First-principles data

crystal; symmetry; functional; result
HgLiSBr; #51; r²SCAN + SOC; "valence-band spin splitting 0.00 meV; VB spin-splitting coefficient α 0.00 eV Å; conduction-band spin splitting Δc 0.00 meV; conduction band spin splitting parameter αc 0.00 eV Å"
MgTi2O10P2; #43; r²SCAN + SOC; "valence-band spin splitting 0.00 meV; conduction-band spin splitting Δc 0.00 meV"
C6H4N2O5; #19; r²SCAN + SOC; "valence-band spin splitting 1 meV; conduction-band spin splitting Δc 0.00 meV"
BaInF5 (barium indium fluoride); #71; r²SCAN + SOC; "valence-band spin splitting 0.00 meV; VB spin-splitting coefficient α 0.00 eV Å; conduction-band spin splitting Δc 0.00 meV; conduction band spin splitting parameter αc 0.00 eV Å"